Computed values

We ran DFT-PBEsol on Ru5Ni3 (Cmmm, No. 65) and found that its N(E) within ~0.2 eV of EF is 1.259 states/eV per atom. When ScTiW4 (F-43m, No. 216) is calculated with SCAN, the N(E) within ~0.2 eV of EF is 0.694 states/eV per atom. We ran BEEF-vdW on the (1 1 0) surface plane of TaRu2In (Fm-3m, No. 225) (4.5 Å thick layer) (remark: doubtful) and found that its N(E) within ~0.2 eV of EF is 1.052 states/eV per atom. We ran DFT-r2SCAN on Ag3PSe4 (P-43m) and found that its N(E) within ~0.2 eV of EF is 0.113 states/eV per atom. When SrAg5Cd (I-4m2, No. 119) (at the lattice parameters of SrAg5In) is calculated with DFT-r2SCAN, the N(E) within ~0.2 eV of EF is 0.386 states/eV per atom. We ran WC on ZrAgSi (I4/mmm, No. 139) and found that its N(E) within ~0.2 eV of EF is 0.284 states/eV per atom. When ScPd6Sb (P4/mmm, No. 123) is calculated with r2SCAN+SOC, the N(E) within ~0.2 eV of EF is 0.329 states/eV per atom. When TiNi2Al3 (P4/mmm, No. 123) is calculated with DFT-PBEsol, the N(E) within ~0.2 eV of EF is 0.566 states/eV per atom. When NiRu7 (Fm-3m, No. 225) is calculated with vdW-DF, the N(E) within ~0.2 eV of EF is 0.959 states/eV per atom. We ran MGGAC on Sr2Ru4Ge2AsP (Amm2) (-2% biaxial strain in the (100) plane) and found that its N(E) within ~0.2 eV of EF is 0.430 states/eV per atom. We ran OFR2 on ScNi6Zn (P-6m2, No. 187) and found that its N(E) within ~0.2 eV of EF is 0.903 states/eV per atom, its spin polarisation near the Fermi level is -59.52 % and its largest on-site spin moment is 0.308 μB. When CdPdAu6 (I4/mmm, No. 139) (at a pressure of 6 GPa) is calculated with DFT-HSE06, the N(E) within ~0.2 eV of EF is 0.270 states/eV per atom.